Compound  Theory  Stabilization energy of the best altermagnetic state over the best non-altermagnetic state [meV per magnetic atom]
double perovskite RuNiLa2O6  r2SCAN  0.0